Computed values

Q: What does r2SCAN give for Sc6Ni8Pt8Si7 (Fm-3m) (remark: the magnetic order is undecided)?
A: The magnetic moment is 1.11 μB/formula unit.